Calculated properties

NaO2H in Cm, monoclinic by HSE06 hybrid DFT → net magnetic moment 0.00 μB/formula unit
RuRhCoNi2 in Cm, monoclinic by r2SCAN+rVV10 (remark: another spin order may be lower) → magnetic moment per formula unit 5.31 μB
FeTl5Cd in Ama2, orthorhombic by GAM (remark: another spin order may be lower) → total spin moment 2.87 μB per formula unit
B2 CoFe by MS2 → magnetic moment 4.64 μB per formula unit